{"formula": "L10 FeNi", "sg": "P4/mmm", "xc": "PBEsol", "unit-cell volume [Å³]": 21.54, "number of formula units Z": 1}
{"formula": "TaV2MoO6", "sg": "R3", "xc": "LDA", "unit-cell volume (hexagonal axes, Z = 3) [Å³]": 301.4, "volume per atom [Å³]": 10.05}
{"formula": "MgRu2Te5", "sg": "Pmn21", "xc": "r2SCAN+rVV10", "unit-cell volume (Z = 2) [Å³]": 394.1}
{"formula": "BiRuTaO7", "sg": "Imma", "xc": "r2SCAN+rVV10", "unit-cell volume (Z = 4) [Å³]": 563.6, "volume per atom [Å³]": 14.09}
{"formula": "Li2WO4", "sg": "P2/c", "xc": "HSE06", "unit-cell volume (14 atoms) [Å³]": 147.0, "volume per atom [Å³]": 10.50}
{"formula": "TaPtSe4", "sg": "P2/m", "xc": "r2SCAN+D3(BJ)", "unit-cell volume [Å³]": 136.1, "number of formula units Z": 1}
{"formula": "Ti6MnCo", "sg": "Cmmm", "xc": "r²SCAN", "unit-cell volume [Å³]": 240.6, "number of formula units Z": 2}
{"formula": "InGa2Al3As6", "sg": "R3", "xc": "MS1", "unit-cell volume (hexagonal axes) [Å³]": 862.0, "number of atoms in the cell": 36}